Simulation summary

UCo4B4 (space group P42/nmc, No. 137) | r2SCAN meta-GGA | energy above hull (E_hull): 18 meV per atom | cohesive energy per atom: 5.80 eV/atom | density of states at the Fermi level: 0.41 per eV per atom | unrenormalized Sommerfeld coefficient γ0: 8.73 mJ/(mol K²) | ρ: 9.78 g/cm3 | formation energy per atom including spin-orbit coupling: -0.354 eV/atom; vs experiment: density 9.39 g/cm³ (CeCo4B4 type, X-ray diffraction)
Y2Co15Cu2 (space group R-3m, No. 166) | r2SCAN meta-GGA | energy above hull (E_hull): 29 meV per atom | cohesive energy per atom: 4.63 eV/atom | density of states at the Fermi level: 0.67 per eV per atom | unrenormalized Sommerfeld coefficient γ0: 30.2 mJ/(mol K²) | ρ: 8.14 g/cm3
La2Mg3Zn (space group R-3m) | r2SCAN meta-GGA | energy above hull (E_hull): 30 meV per atom | cohesive energy per atom: 2.60 eV/atom | density of states at the Fermi level: 0.63 per eV per atom | unrenormalized Sommerfeld coefficient γ0: 8.94 mJ/(mol K²) | ρ: 4.42 g/cm3
NiRuAl2 (space group Fm-3m, No. 225) | r2SCAN meta-GGA | energy above hull (E_hull): 45 meV per atom | cohesive energy per atom: 5.27 eV/atom | density of states at the Fermi level: 0.40 per eV per atom | unrenormalized Sommerfeld coefficient γ0: 3.72 mJ/(mol K²) | ρ: 7.11 g/cm3
Ba4LuRe2O12 (space group R-3m, No. 166) | r2SCAN meta-GGA | energy above hull (E_hull): 0.0 meV per atom | cohesive energy per atom: 6.04 eV/atom | density of states at the Fermi level: 0.27 per eV per atom | unrenormalized Sommerfeld coefficient γ0: 12.2 mJ/(mol K²) | ρ: 7.83 g/cm3 | formation energy per atom including spin-orbit coupling: -2.784 eV/atom
ScCo2RhC (space group P4/mmm, No. 123) | r2SCAN meta-GGA | energy above hull (E_hull): 150 meV per atom | cohesive energy per atom: 5.59 eV/atom | density of states at the Fermi level: 0.19 per eV per atom | unrenormalized Sommerfeld coefficient γ0: 2.25 mJ/(mol K²) | ρ: 7.65 g/cm3
Ni3Pt (space group Pmm2, No. 25) | r2SCAN meta-GGA | energy above hull (E_hull): 81 meV per atom | cohesive energy per atom: 4.92 eV/atom | density of states at the Fermi level: 1.19 per eV per atom | unrenormalized Sommerfeld coefficient γ0: 11.24 mJ/(mol K²) | ρ: 12.84 g/cm3 | formation energy per atom including spin-orbit coupling: -0.009 eV/atom
Y2Pt4Ga3Sn (space group P-4m2, No. 115) | r2SCAN meta-GGA | energy above hull (E_hull): 31 meV per atom | cohesive energy per atom: 5.27 eV/atom | density of states at the Fermi level: 0.34 per eV per atom | unrenormalized Sommerfeld coefficient γ0: 8.0 mJ/(mol K²) | ρ: 11.27 g/cm3 | formation energy per atom including spin-orbit coupling: -0.981 eV/atom
Hf6PtAs2 (space group P-62m, No. 189) | r2SCAN meta-GGA | energy above hull (E_hull): 40 meV per atom | cohesive energy per atom: 6.36 eV/atom | density of states at the Fermi level: 0.53 per eV per atom | unrenormalized Sommerfeld coefficient γ0: 11.25 mJ/(mol K²) | ρ: 13.43 g/cm3 | formation energy per atom including spin-orbit coupling: -0.858 eV/atom
Ba3PBr2 (space group Fddd, No. 70) | r²SCAN+rVV10 | energy above hull (E_hull): 0.0 meV per atom | cohesive energy per atom: 4.09 eV/atom | density of states at the Fermi level: 0.37 per eV per atom | unrenormalized Sommerfeld coefficient γ0: 5.22 mJ/(mol K²) | ρ: 4.66 g/cm3
RhTh4Se2S (space group P2/m) | r²SCAN+rVV10 | energy above hull (E_hull): 5 meV per atom | cohesive energy per atom: 6.60 eV/atom | density of states at the Fermi level: 0.60 per eV per atom | unrenormalized Sommerfeld coefficient γ0: 11.36 mJ/(mol K²) | ρ: 9.89 g/cm3 | formation energy per atom including spin-orbit coupling: -1.632 eV/atom
Hf2Pd9Al (space group P4/mmm, No. 123) | r2SCAN meta-GGA | energy above hull (E_hull): 1 meV per atom | cohesive energy per atom: 5.25 eV/atom | density of states at the Fermi level: 0.22 per eV per atom | unrenormalized Sommerfeld coefficient γ0: 6.2 mJ/(mol K²) | ρ: 12.08 g/cm3 | formation energy per atom including spin-orbit coupling: -0.811 eV/atom
IrSi2 (space group Cmce, No. 64) | r2SCAN meta-GGA | energy above hull (E_hull): 73 meV per atom | cohesive energy per atom: 6.01 eV/atom | density of states at the Fermi level: 0.16 per eV per atom | unrenormalized Sommerfeld coefficient γ0: 1.14 mJ/(mol K²) | ρ: 9.36 g/cm3 | formation energy per atom including spin-orbit coupling: -0.507 eV/atom
Ti4AlGe7 (space group I-4m2, No. 119) | r2SCAN meta-GGA | energy above hull (E_hull): 9 meV per atom | cohesive energy per atom: 4.57 eV/atom | density of states at the Fermi level: 0.22 per eV per atom | unrenormalized Sommerfeld coefficient γ0: 6.2 mJ/(mol K²) | ρ: 6.32 g/cm3
ThCd2Sn (space group P4/mmm, No. 123) | r2SCAN meta-GGA | energy above hull (E_hull): 22 meV per atom | cohesive energy per atom: 3.17 eV/atom | density of states at the Fermi level: 0.51 per eV per atom | unrenormalized Sommerfeld coefficient γ0: 4.84 mJ/(mol K²) | ρ: 9.22 g/cm3 | formation energy per atom including spin-orbit coupling: -0.331 eV/atom
Y5Fe2Se2 (space group Cmcm) | r2SCAN meta-GGA | energy above hull (E_hull): 74 meV per atom | cohesive energy per atom: 4.72 eV/atom | density of states at the Fermi level: 0.56 per eV per atom | unrenormalized Sommerfeld coefficient γ0: 11.97 mJ/(mol K²) | ρ: 5.63 g/cm3
TaCo2B2 (space group P21/m, No. 11) | r2SCAN meta-GGA | energy above hull (E_hull): 70 meV per atom | cohesive energy per atom: 6.39 eV/atom | density of states at the Fermi level: 0.45 per eV per atom | unrenormalized Sommerfeld coefficient γ0: 5.35 mJ/(mol K²) | ρ: 11.11 g/cm3 | formation energy per atom including spin-orbit coupling: -0.433 eV/atom
Ca7Mg (space group Fm-3m, No. 225) | r2SCAN meta-GGA | energy above hull (E_hull): 47 meV per atom | cohesive energy per atom: 2.01 eV/atom | density of states at the Fermi level: 1.16 per eV per atom | unrenormalized Sommerfeld coefficient γ0: 21.84 mJ/(mol K²) | ρ: 1.57 g/cm3
Ta (space group Pm-3n) | r2SCAN meta-GGA | energy above hull (E_hull): 26 meV per atom | cohesive energy per atom: 7.94 eV/atom | density of states at the Fermi level: 0.48 per eV per atom | unrenormalized Sommerfeld coefficient γ0: 1.13 mJ/(mol K²) | ρ: 16.24 g/cm3 | formation energy per atom including spin-orbit coupling: 0.013 eV/atom; vs experiment: Ta (Im-3m): cohesive energy 8.09 eV per atom, Sommerfeld coefficient 5.9 mJ/(mol K²) (normal state, low-temperature heat capacity); Ta (bcc, Im-3m): density 16.65 g/cm³
Co3NiPt4 (space group I4/mmm) | r2SCAN meta-GGA | energy above hull (E_hull): 0.0 meV per atom | cohesive energy per atom: 5.33 eV/atom | density of states at the Fermi level: 0.77 per eV per atom | unrenormalized Sommerfeld coefficient γ0: 14.56 mJ/(mol K²) | ρ: 15.84 g/cm3 | formation energy per atom including spin-orbit coupling: -0.130 eV/atom
NiIr4Ga5 (space group P4/mmm, No. 123) | r2SCAN meta-GGA | energy above hull (E_hull): 26 meV per atom | cohesive energy per atom: 5.15 eV/atom | density of states at the Fermi level: 0.35 per eV per atom | unrenormalized Sommerfeld coefficient γ0: 8.3 mJ/(mol K²) | ρ: 14.49 g/cm3 | formation energy per atom including spin-orbit coupling: -0.391 eV/atom
Ti2FeRu (space group Fm-3m, No. 225) | r2SCAN meta-GGA | energy above hull (E_hull): 21 meV per atom | cohesive energy per atom: 5.60 eV/atom | density of states at the Fermi level: 0.21 per eV per atom | unrenormalized Sommerfeld coefficient γ0: 2.00 mJ/(mol K²) | ρ: 7.71 g/cm3
Ca5AgZn4 (space group P4/mmm, No. 123) | r2SCAN meta-GGA | energy above hull (E_hull): 30 meV per atom | cohesive energy per atom: 2.15 eV/atom | density of states at the Fermi level: 0.64 per eV per atom | unrenormalized Sommerfeld coefficient γ0: 15.0 mJ/(mol K²) | ρ: 3.86 g/cm3
ZnSn2As3 (space group Cc) | r²SCAN+rVV10 | energy above hull (E_hull): 111 meV per atom | cohesive energy per atom: 3.05 eV/atom | density of states at the Fermi level: 0.34 per eV per atom | unrenormalized Sommerfeld coefficient γ0: 4.80 mJ/(mol K²) | ρ: 5.44 g/cm3 | formation energy per atom including spin-orbit coupling: -0.084 eV/atom
Mg4Zn (space group I4/m, No. 87) | r2SCAN meta-GGA | energy above hull (E_hull): 64 meV per atom | cohesive energy per atom: 1.65 eV/atom | density of states at the Fermi level: 0.36 per eV per atom | unrenormalized Sommerfeld coefficient γ0: 4.30 mJ/(mol K²) | ρ: 2.63 g/cm3
Sc15C19 (space group P4/mnc) | r2SCAN meta-GGA | energy above hull (E_hull): 0.0 meV per atom | cohesive energy per atom: 6.59 eV/atom | density of states at the Fermi level: 0.27 per eV per atom | unrenormalized Sommerfeld coefficient γ0: 21.8 mJ/(mol K²) | ρ: 3.61 g/cm3
Ti2Fe12P7 (space group P-6, No. 174) | r2SCAN meta-GGA | energy above hull (E_hull): 41 meV per atom | cohesive energy per atom: 4.72 eV/atom | density of states at the Fermi level: 0.31 per eV per atom | unrenormalized Sommerfeld coefficient γ0: 15.1 mJ/(mol K²) | ρ: 6.82 g/cm3
Zr6Ru5Al7 (space group P63/mcm, No. 193) | r2SCAN meta-GGA | energy above hull (E_hull): 0.0 meV per atom | cohesive energy per atom: 5.79 eV/atom | density of states at the Fermi level: 0.62 per eV per atom | unrenormalized Sommerfeld coefficient γ0: 26.3 mJ/(mol K²) | ρ: 6.84 g/cm3
Y2C (space group Cmcm, No. 63) | r2SCAN meta-GGA | energy above hull (E_hull): 84 meV per atom | cohesive energy per atom: 5.62 eV/atom | density of states at the Fermi level: 0.42 per eV per atom | unrenormalized Sommerfeld coefficient γ0: 2.97 mJ/(mol K²) | ρ: 4.45 g/cm3
Hf4NiC2 (space group Cmcm, No. 63) | r2SCAN meta-GGA | energy above hull (E_hull): 33 meV per atom | cohesive energy per atom: 7.25 eV/atom | density of states at the Fermi level: 0.40 per eV per atom | unrenormalized Sommerfeld coefficient γ0: 6.65 mJ/(mol K²) | ρ: 12.53 g/cm3 | formation energy per atom including spin-orbit coupling: -0.779 eV/atom
CaMg2AgIn4 (space group R-3m, No. 166) | r2SCAN meta-GGA | energy above hull (E_hull): 127 meV per atom | cohesive energy per atom: 2.44 eV/atom | density of states at the Fermi level: 0.43 per eV per atom | unrenormalized Sommerfeld coefficient γ0: 8.00 mJ/(mol K²) | ρ: 5.71 g/cm3
Zr2Co3 (space group Cmce, No. 64) | r2SCAN meta-GGA | energy above hull (E_hull): 84 meV per atom | cohesive energy per atom: 5.30 eV/atom | density of states at the Fermi level: 0.72 per eV per atom | unrenormalized Sommerfeld coefficient γ0: 8.45 mJ/(mol K²) | ρ: 7.78 g/cm3